Compound	Symmetry	System	Method	Result
Si	P-3m1	-	r2SCAN	formation energy 0.1 eV per atom
La2ZnIrO6	R-3	-	r2SCAN	energy above hull 25 meV/atom; cohesive energy 5.82 eV/atom; density 8.40 g/cm³; formation energy with spin-orbit coupling -2.481 eV/atom; cohesive energy with spin-orbit coupling 5.74 eV/atom
C12H12O4	P-1	-	r²SCAN+rVV10	nearest neighbours (C–H) 1.08 Å; nearest neighbours (C–O) 1.22 Å; nearest neighbours (C–C) 1.35 Å
ordered Mg0.4Cd0.6S0.8Te0.2	R3m	-	HLE17	hole mass (harmonic mean over directions) 0.595 m_e
Bi9Sb4As3	R-3m	-	r²SCAN+rVV10	net magnetic moment 0.0 μB per atom
Ni5GaSe2	I4/mmm	ε_biax = -1% in the (001) plane	rVV10	volume 15 Å³ per atom
Rb3SrNp2O9	P-3m1	-	r2SCAN	states at Fermi level with spin-orbit coupling 0.74 per eV per atom
V11MnGa6N6	P31m	double counting: following, bands: r2scan, kelvin: 600	r²SCAN+DMFT at 600 K, paramagnetic	paramagnet's gap by DMFT 0.0 eV; lasting local moment by DMFT 3.20 μB; instantaneous local moment by DMFT 3.53 μB
KGaH2	Cmcm	-	r2SCAN	field gradient Vzz (K) 1.37 ×10²¹ V/m²; field gradient's asymmetry (K) 0.35; quadrupole coupling size (K) 2.00 MHz; highest NQR line (K) 1.02 MHz; field gradient Vzz (Ga) 4.29 ×10²¹ V/m²; field gradient's asymmetry (Ga) 0.30
AgZn2InS4	I-42m	-	r²SCAN with spin–orbit coupling	undoped Seebeck coefficient (900 K) -579 μV/K
Sr2ScPd3Sn4	P-4m2	-	r2SCAN	states at Fermi level with spin-orbit coupling 0.58 per eV per atom
Ba2CuGe3	Fmmm	-	r2SCAN	states at the Fermi level 0.15 per eV per atom
Hf4VSn3	I4/mcm	-	r2SCAN	computed band gap with spin-orbit coupling 0.00 eV
KNaLi2Be4SbP3	Cm	-	PBEsol	shear modulus (Hill average) 27.07 GPa; Young's modulus (Hill average) 68.01 GPa; highest zone-centre vibration of the computed cell 673.6 cm⁻¹; Poisson's ratio (Hill average) 0.256; longitudinal speed of sound in a polycrystal 5.623 km/s; transverse speed of sound in a polycrystal 3.219 km/s
Ca3(PO4)2	R-3m	-	GW (G0W0@r²SCAN)	computed least direct gap 8.94 eV; quasiparticle weight at valence top 0.81; quasiparticle weight at conduction bottom 0.86
Li2FeV(PO4)2(OH)2	P-1	-	r²SCAN+U shifted to the HSE06 gap	computed onset above band gap 0.09 eV; onset of direct absorption at 10 per μm 3.75 eV; direct absorption at 589 nm 0.00 per μm; efficiency of an ideal solar cell 0.5 μm thick by direct absorption 5.8 %